crystal  space group  system  functional  remark  result
Ni5Mn  Cmmm, no. 65  -  DFT (r2SCAN)  -  ΔHf -0.13 eV/atom
CrV2O6  P-1  -  r2SCAN+U shifted to the HSE06 gap  -  zero-frequency electronic refractive index 2.21; ion-clamped dielectric constant 4.89; refractive index n (λ = 589 nm) 2.33; birefringence in the long-wavelength limit 0.138; double refraction for 589 nm light 0.152; Abbe number 10
Al3Ba3As5  R-3c, no. 167  arsenic vacancy, Wyckoff 18e, x = 0.63, y = 0, z = 0.25  r2SCAN+rVV10 with HSE06 band edges  further charges may be stable  charge-state transition level (+3/+2) referenced to the VBM 0.03 eV; charge-state transition level (+3/+2) under the CBM 1.92 eV; charge-state transition level (+2/+1) referenced to the VBM 0.05 eV; charge-state transition level (+2/+1) under the CBM 1.90 eV; charge-state transition level (+1/0) referenced to the VBM 1.37 eV; charge-state transition level (+1/0) under the CBM 0.58 eV
Nb2O14S3  Pna21, no. 33  interstitial copper atom  r2SCAN with HSE06 band edges  further charges may be stable  charge-state transition level (+3/+2) referenced to the VBM 0.30 eV; charge-state transition level (+3/+2) under the CBM 4.45 eV; charge-state transition level (+2/+1) referenced to the VBM 2.36 eV; charge-state transition level (+2/+1) under the CBM 2.39 eV
Sn2RhCa  Cmcm, no. 63  -  DFT (r2SCAN)  -  elastic stiffness constant C11 141 GPa; elastic stiffness constant C12 44.1 GPa; elastic stiffness constant C13 82.7 GPa; elastic stiffness constant C22 111 GPa; elastic stiffness constant C23 41.7 GPa; elastic stiffness constant C33 107 GPa
TeSe3O8  Ama2  -  r2SCAN+D3(BJ)  -  average volume per atom 15.0 Å3/atom
Cu3LiH4  I-42m, no. 121  -  hybrid DFT (HSE06)  -  average volume per atom 8.2 Å3/atom
Ag3TeS3I  R3m  -  hybrid DFT (HSE06)  -  calculated lowest direct bandgap 1.93 eV; bandgap calculated with spin–orbit coupling (SOC) 1.77 eV; calculated smallest same-k valence-to-conduction gap with SOC 1.77 eV
Hf3Mn2Fe7  R-3m  -  DFT (r2SCAN)  -  volume dependence of the magnetic moment, ∂ln m/∂ln V 1.37; bulk modulus (K) 134 GPa
Ca3SnTe4  P4/mmm  Te vacancy, site 1d at 0.5 0.5 0.5  r2SCAN+rVV10 with HSE06 band edges  -  ZPL for capture of a valence-band hole (initial charge state -1) 0.78 eV; lattice relaxation energy for hole capture by the -1 charge state 0.37 eV; avg. phonon energy (h⁺ capture at q = -1) 11 meV; lower limit of the Huang-Rhys parameter for hole capture at q = -1 34.6; classical energy barrier for hole capture by multiphonon emission at charge -1 0.11 eV; PL peak position for radiative hole capture by the -1 charge state 0.41 eV
Al2RaSb2O7  R32, no. 155  antimony-121 Mössbauer spectra  DFT (r2SCAN)  -  Sb Mössbauer shift δ (w.r.t. InSb) -1.43 mm/s; e²qQ for Sb 15.11 mm/s; principal EFG component Vzz at the Sb site -34.5 ×10²¹ V/m²; asymmetry parameter η of the Sb EFG tensor 0.00
Y2BaSi3O10  P21/m, no. 11  -  PBE0  -  ion-clamped dielectric constant 2.93; min ω_opt(Γ) 63 cm^-1; highest Γ-point phonon frequency including LO–TO splitting 1091 cm^-1